Computed values

Task: estimate the r²SCAN+rVV10 with HSE06 band edges result for a film of Si₃Ge(110) [diamond structure (100)] on As₂Te₃(001).
Answer: valence band offset ΔEv (positive if lower in As₂Te₃) -0.227 eV and conduction band offset ΔEc (positive if lower in As₂Te₃) -0.0668 eV

Task: estimate the r²SCAN+rVV10 with HSE06 band edges result for I-42m Cu2ZnGeS4(103) on I4/mmm Ba4Sb2O(101), fit 2.
Answer: valence band offset ΔEv (positive if lower in Ba₄Sb₂O) -0.437 eV and conduction band offset ΔEc (positive if lower in Ba₄Sb₂O) 0.269 eV

Q: What does r²SCAN+rVV10 with HSE06 band edges give for Fm-3m NaCl(100) on Fm-3m BaTe(100)?
A: The valence band offset ΔEv (positive if lower in BaTe) is -3.43 eV and the conduction band offset ΔEc (positive if lower in BaTe) is 1.21 eV.

Task: estimate the r²SCAN+rVV10 with HSE06 band edges result for a film of Ge₂Sb₂Te₅(0001) on monoclinic HfZrO₄(001) [ferroelectric hafnia (100)].
Answer: valence band offset ΔEv (positive if lower in HfZrO₄) 3.89 eV and conduction band offset ΔEc (positive if lower in HfZrO₄) -1.50 eV

Q: What does r²SCAN+rVV10 with HSE06 band edges give for a film of CaAgP(101̄0) on BaAl₂Te₄(100)?
A: The valence band offset ΔEv (positive if lower in BaAl₂Te₄) is 1.27 eV and the conduction band offset ΔEc (positive if lower in BaAl₂Te₄) is -0.60 eV.

Q: What does r²SCAN+rVV10 with HSE06 band edges give for a film of CdTe(110) on Si(110), lattice match 3?
A: The valence band offset ΔEv (positive if lower in Si) is -0.600 eV and the conduction band offset ΔEc (positive if lower in Si) is -0.424 eV.
Experiment gives the interface of Si with CdTe a valence band offset of 0.75 eV (in size, amorphous Si on cleaved CdTe, photoemission) and a conduction band offset of 0.42 eV (Si's edge is the higher, amorphous Si on cleaved CdTe, photoemission).

Q: What does r²SCAN+rVV10 with HSE06 band edges give for a film of Lu₂WO₆(001) on ZnP₂(001), lattice match 2?
A: The valence band offset ΔEv (positive if lower in ZnP₂) is -2.85 eV and the conduction band offset ΔEc (positive if lower in ZnP₂) is -0.235 eV.

Task: estimate the r²SCAN+rVV10 with HSE06 band edges result for a film of LiCl(100) on GeS(100).
Answer: valence band offset ΔEv (positive if lower in GeS) -2.61 eV and conduction band offset ΔEc (positive if lower in GeS) 3.60 eV